Calculations on In₃ZnSc₄ (space group P4/mmm) with r2SCAN meta-GGA yield an absorption of a small sphere in water (400 to 700 nm) of 15 μm²/μm³ and an absorption of a small sphere in water (700 to 1350 nm) of 5.0 μm²/μm³.
Calculations on wurtzite MgO (space group P6₃mc) with r2SCAN meta-GGA yield an energy above hull of 114 meV/atom, a cohesive energy of 5.13 eV/atom and a density of 2.84 g/cm³. Measurements on MgO (Fm-3m) find a cohesive energy of 1000 kJ/mol (not a direct heat of vaporisation). Measurements on MgO (periclase, cubic, Fm-3m) find a density of 3.6 g/cm³.
With r2SCAN meta-GGA, we obtain for V₄ZnS₈ (space group F4̄3m) a mean electron mass of 0.78 electron masses.
With an estimate of Ce³⁺'s light (r2SCAN+U ΔSCF and a learned potential's force constants, scaled to measurement), we obtain for NbZrSr₂Rb₄O₇N (space group Pc) an estimated energy of Ce³⁺'s 5d-4f emission of 1.77 eV.
With r2SCAN meta-GGA, we obtain for the (0001) surface of Cu₃Mg₂Si (space group P6₃/mmc) (top layer half a layer of Mg, then 3 Cu) a work function of 3.76 eV.
Calculations on Ni₃Sr₂ (space group Immm) with DFT (PBEsol) yield a longitudinal speed of sound in a polycrystal of 4.052 km/s, a transverse speed of sound in a polycrystal of 2.193 km/s and an elastic Debye temperature of 270.9 K.
Calculations on ScIrCl6 (space group C2) with r2SCAN+rVV10 shifted to the HSE06 gap yield a refractive index at long wavelengths of 2.02, an electronic permittivity of 4.10, a refractive index at 589 nm of 2.09, a birefringence at long wavelengths of 0.080, a birefringence at 589 nm of 0.098 and a Abbe number of 21.
With r2SCAN meta-GGA, we obtain for ZrTiRu (space group Cmcm) a nearest neighbours (Ti–Ru) of 2.62 Å and a nearest neighbours (Zr–Ru) of 2.81 Å.
Calculations on (Al₂O₃)₀.₄₃₉(HfO₂)₀.₂₅₉(SiO₂)₀.₂₀₁(ZrO₂)₀.₁₀₁ glass with r2SCAN+rVV10 (remark: a learned potential made the glass) yield a density of 4.744 g/cm³, a Young's modulus of 144.312 GPa, a mean coordination of the cations of 5.032, a mean bond length of 1.891 Å and a formation energy of -3.301 eV/atom.
Calculations on Co₂Sc₃Si₃ (space group Cmcm) with r2SCAN meta-GGA yield a log moment slope with log volume of 3.02 and a hydrostatic bulk modulus of 126 GPa.
With rSCAN, we obtain for CsAlSi (space group P-6m2) a volume of 32.7 Å³ per atom.
Calculations on MgGe₂O₅ (space group P1̄) with r2SCAN meta-GGA yield an energy of formation of -2.12 eV per atom.
With r2SCAN+rVV10, we obtain for Rb3La3USe8 (space group R-3m) a hole mass (in the ab plane) of 13 m_e.
Calculations on AlCuRh₂ (space group P4/mmm) with WC yield a computed band gap of 0.00 eV.
With r2SCAN meta-GGA, we obtain for SnPt₂Sc (space group Cmcm) a computed band gap of 0.00 eV.
Calculations on Tl5PaTe4 (space group C2/m) with HSE06 hybrid DFT yield a computed band gap of 0.00 eV.
Calculations on Ta2NiPd6 (space group Fmmm) with r2SCAN meta-GGA yield an interband ε2 (0.5 eV) of 71, an interband ε2 (0.75 eV) of 43, an interband ε2 (1 eV) of 40, an interband ε2 (1.25 eV) of 35, an interband ε2 (1.5 eV) of 34 and an interband ε2 (2 eV) of 27.
Calculations on CuLi₂K₃F₈ (space group P3̄m1) with r2SCAN shifted to the HSE06 gap yield a refractive index at long wavelengths of 1.52, an electronic permittivity of 2.32, a refractive index at 589 nm of 1.72, a birefringence at long wavelengths of 0.042, a birefringence at 589 nm of 0.125 and an onset of direct absorption at 1 per μm of 2.19 eV.
With r2SCAN+rVV10, we obtain for AuTeSe (space group P3m1) a field gradient Vzz (Te) of 1.26 ×10²¹ V/m², a field gradient's asymmetry (Te) of 0.00, a field gradient Vzz (Se) of 2.90 ×10²¹ V/m² and a field gradient's asymmetry (Se) of 0.00.
With r2SCAN+rVV10 shifted to the HSE06 gap, we obtain for ZrNBr (space group Pmmn) a refractive index at long wavelengths of 2.29, an electronic permittivity of 5.22, a refractive index at 589 nm of 2.40, a birefringence at long wavelengths of 0.275, a birefringence at 589 nm of 0.351 and a Abbe number of 14.
With r2SCAN with spin–orbit coupling, we obtain for CuNi₆Fe₅ (space group Cmmm) an orbital moments (spins along b, Cu) of 0.007 μB and an orbital moments (spins along a, Cu) of 0.005 μB.
With r2SCAN meta-GGA, we obtain for AlWSi (space group P3₂12) a colour CIELAB (L*) of 72, a colour CIELAB (a*) of 0.00, a colour CIELAB (b*) of 3 and a colour CIELAB (C*) of 3.
With r2SCAN meta-GGA, we obtain for Zn₁₂Mg₅Sr₂ (space group R3̄m) a volume of 18.7 Å³ per atom.
Calculations on Pt₆Rh₂Ni₃ (space group P1̄) with r2SCAN meta-GGA yield an energy of formation of -0.05 eV per atom.